First-principles data

Pt4Fe5Ge (P4/m) | DFT (r2SCAN) | unit-cell volume: 137.8 Å³ | number of atoms in the cell: 10
Ga2PdY2 (C2/m) | DFT (r2SCAN) | unit-cell volume (20 atoms): 428.9 Å³ | volume per atom: 21.45 Å³
Nb6TaHf (Amm2) | DFT (r2SCAN) | unit-cell volume: 295.8 Å³ | number of atoms in the cell: 16 | volume per atom: 18.49 Å³
In3Te (R-3m) | LAK | unit-cell volume (hexagonal axes, 12 atoms): 403.3 Å³
Ir5Ni (P4/mmm) | DFT (PBEsol) | unit-cell volume (Z = 1): 80.80 Å³ | volume per atom: 13.47 Å³
Cd3Sn3SSe5 (P3m1) | DFT (PBE) | unit-cell volume: 394.9 Å³ | number of formula units Z: 1 | volume per atom: 32.91 Å³
InNbO4 (Cmmm) | CHGNet 0.3.0 (machine-learned potential) | unit-cell volume: 154.2 Å³ | number of atoms in the cell: 12 | volume per atom: 12.85 Å³
Bi3Sr5O12 (P-1) | DFT (r2SCAN) | unit-cell volume (20 atoms): 309.0 Å³ | volume per atom: 15.45 Å³